First-principles data

[r²SCAN] Co1 Ir2 Mo1 (Amm2): longitudinal sound velocity vl (polycrystalline) = 5.677 km s⁻¹, transverse sound velocity vt of the polycrystalline aggregate = 3.170 km s⁻¹, Debye temperature ΘD from the average sound velocity = 439.4 K
[HSEsol] BaSr3Mg4 (Im-3m): longitudinal sound velocity vl (polycrystalline) = 3.746 km s⁻¹, transverse sound velocity vt of the polycrystalline aggregate = 2.270 km s⁻¹, Debye temperature ΘD from the average sound velocity = 223.6 K